Crystal	Symmetry	Case	Theory	Remark	Result
Ca2V2O7	P-1	+1.5% uniaxial strain along [010]	PBEsol	-	lowest zone-center optical phonon frequency (negative if imaginary) 66.42 cm^-1; average high-frequency dielectric constant 4.051; isotropically averaged refractive index n(λ → ∞) 2.013
Cd4 F6 O1	No. 137	-	r²SCAN	-	formation energy per atom -2.3 eV atom⁻¹
Ni2 Rh1	No. 71	-	r²SCAN	-	μ_0M_s 0.85 T; degree of spin polarisation at the Fermi energy -55 %
Ir2 Ni1 Pt1	No. 99	-	r²SCAN	-	DOS(EF) (with SOC) 0.97 per eV per atom; atomization energy per atom with SOC 5.62 eV atom⁻¹
Ba1 La1 Te2	No. 166	Se_Te, 1 in every 14 substituted	r²SCAN+SOC	doubtful	density of electronic states g(E) within roughly 0.4 eV on either side of the Fermi level 0.491 states/eV per atom
Ag5 Bi1 Pd6	No. 71	-	r²SCAN	-	elastic tensor component C11 174 GPa; elastic tensor component C12 121 GPa; elastic tensor component C13 92.0 GPa; elastic tensor component C22 150 GPa; elastic tensor component C23 127 GPa; elastic tensor component C33 173 GPa
Nb3In	Pm-3n	neutral Nb vacancy, Nb-rich	r²SCAN	Another defect let the crystal relax to a form that is 4 meV per atom lower, so the crystal may be unstable, though in a metal so small a gain may come from the sampling of k-points	formation energy before relaxation 2.07 eV; change in total magnetic moment 0.0 μB
Ge1 O3 Sn1	No. 148	-	Boltzmann equation in r²SCAN+rVV10	-	relative coherence contribution to the lattice thermal conductivity at 300 K (BTE, r2SCAN) 1.36 %; mean fractional phonon linewidth at T = 300 K from r²SCAN Boltzmann transport calculations 1.14 %; κl,avg (300 K, phonon BTE, r2SCAN) 20.94 W/(m K)
dicobalt silicide	No. 225	-	HSE06	-	lowest zone-center optical phonon frequency (negative if imaginary) 260.5 cm^-1
CdSn2I4Br2	C2/m	-	rVV10	-	formation energy per atom -0.9 eV atom⁻¹
tetragonal CoPt(001)/tetragonal CaWO4(001)	-	-	r²SCAN+rVV10	this method failed a lab check: work of separation	work of interfacial separation 1.19 J m⁻²
Ga4 La1	No. 74	-	r²SCAN	-	product of resistivity and electron mean free path along the least favourable axis 18.5 ×10⁻¹⁶ Ω m²
cadmium manganite	No. 141	-	r²SCAN+U and HSE06	-	max. polar LO freq. 702 cm^-1
glassy Al0.83Hf0.17O1.001N0.389	-	-	r²SCAN+rVV10	a learned potential made the glass	average Al Born effective charge Z* 2.77 e; average Hf Born effective charge Z* 4.46 e; average N Born effective charge Z* -2.45 e; average O Born effective charge Z* -2.10 e
In1 Pt9 Sn2	No. 123	-	rev-vdW-DF2	-	density of electronic states g(E) within roughly 0.4 eV on either side of the Fermi level 0.444 states/eV per atom
ordered Sb2S1.5Se1.5	-	2D sheet	SCAN	-	orientationally averaged effective hole mass (harmonic average) 0.341 m_e
zinc hexafluorotitanate	No. 148	-	r²SCAN	-	formation energy per atom -3.3 eV atom⁻¹
Ba1 Bi1 Ca1 La1 O6	No. 134	-	r²SCAN	-	mean net atomic charge of Ba from Bader analysis 1.59 e; mean net atomic charge of Ca from Bader analysis 1.57 e; mean net atomic charge of La from Bader analysis 2.18 e; mean net atomic charge of Bi from Bader analysis 2.58 e; mean net atomic charge of O from Bader analysis -1.32 e
Nd2 Sb1 Te5	No. 38	-	r²SCAN	-	transport spin polarisation Pt (negative for minority spin) 0.00 %; minimum plasma energy ħω_p over all directions 0.96 eV; highest Drude plasma frequency along any direction 5.42 eV; ρλ product 25.2 10⁻¹⁶ Ω m²; resistivity × electron MFP, best axis 16.9 10⁻¹⁶ Ω m²; resistivity scaling figure of merit ρ0 × λ (worst axis) 161.8 10⁻¹⁶ Ω m²
calcium fluoride	No. 225	La_Ca–O_F center	HSE06	the host may rearrange around La_Ca–O_F(+2); the host may rearrange around O_F(+2)	Eb (energy cost of separating the pair) for Fermi level at the host's own trapped hole's level -0.97 eV
Al4 Sc3 Sn4 Y1	No. 8	-	PBEsol	-	lowest zone-center optical phonon frequency (negative if imaginary) 68.08 cm^-1
NaAg2Bi3Se6	C2/m	-	r²SCAN+rVV10	-	E_hull 7 meV atom⁻¹; cohesive energy 3.11 eV atom⁻¹; density ρ 7.43 g/cm^3; formation energy with SOC -0.432 eV atom⁻¹
Ca1 F6 Mg1 Ni1	No. 163	-	r²SCAN+U	-	electric field gradient Vzz at F -5.12 ×10²¹ V/m²; fluorine electric field gradient (EFG) asymmetry parameter 0.86
Ca2Sr2SiGe	P-4m2	-	HSE12s	-	calculated electronic band gap 0.8 eV
Ge4 Hf1 Sc1	No. 38	-	r²SCAN	-	electric field gradient Vzz at Sc -0.76 ×10²¹ V/m²; scandium electric field gradient (EFG) asymmetry parameter 0.81; unsigned quadrupole coupling constant (QCC) of Sc 4.04 MHz; highest Sc NQR frequency 0.806 MHz; electric field gradient Vzz at Hf -3.29 ×10²¹ V/m²; hafnium electric field gradient (EFG) asymmetry parameter 0.29
Cu1 Pd4 Sn1	No. 12	-	r²SCAN	-	reflectance at 450 nm 52 %; reflectance at 550 nm 57 %; reflectance at 633 nm 61 %; reflectance at 650 nm 63 %
Mg5CdHfO8	Immm	-	r²SCAN	-	mean separation ⟨d⟩ between cadmium and its 6 closest neighbors 2.277 angstrom
Ag1 Ca2 Ga1 N1	No. 11	-	r²SCAN	-	electric field gradient Vzz at N 3.22 ×10²¹ V/m²; nitrogen electric field gradient (EFG) asymmetry parameter 0.05; unsigned quadrupole coupling constant (QCC) of N 1.59 MHz; highest N NQR frequency 1.21 MHz
Ag2 F8 Si1	No. 12	-	r²SCAN	-	me* 4.90 m_e
ZnTiN2	P3m1	-	PET-OMat-S (machine-learned potential)	without LO-TO splitting	highest optical phonon frequency at Γ 688 cm^-1
glassy 69.3ZnO-22.2In2O3-8.5Al2O3 (mol%)	-	-	r²SCAN+rVV10	a learned potential made the glass	Cahill-Watson-Pohl minimum thermal conductivity at T = 300 K 0.96 W/(m K); high-temperature minimum thermal conductivity (Cahill model) 1.1 W/(m K); longitudinal speed of sound 5.29 km s⁻¹; transverse elastic wave velocity 2.63 km s⁻¹
barium cadmium pyrophosphate	No. 2	-	r²SCAN	-	m*h (25° off [1−10]) 4.3 m_e; m*h (12° off [110]) 8.0 m_e; hole effective mass perpendicular to the ab plane 40 m_e